Calculated properties

We ran r²SCAN on Hf4Rh3Cu (space group I4/mmm) and found that its imaginary part of the dielectric constant due to interband transitions at 0.5 eV is 90, its imaginary part of the dielectric constant due to interband transitions at 0.75 eV is 72, its imaginary part of the dielectric constant due to interband transitions at 1 eV is 44, its imaginary part of the dielectric constant due to interband transitions at 1.25 eV is 21, its imaginary part of the dielectric constant due to interband transitions at 1.5 eV is 13 and its imaginary part of the dielectric constant due to interband transitions at 2 eV is 9.3. When Cu₃GaTe₄ (space group R3m) is calculated with r2SCAN+rVV10, the imaginary part of the dielectric constant due to interband transitions at 0.5 eV is 34, the imaginary part of the dielectric constant due to interband transitions at 0.75 eV is 13, the imaginary part of the dielectric constant due to interband transitions at 1 eV is 9.3, the imaginary part of the dielectric constant due to interband transitions at 1.25 eV is 6.6, the imaginary part of the dielectric constant due to interband transitions at 1.5 eV is 4.9 and the imaginary part of the dielectric constant due to interband transitions at 2 eV is 3.7.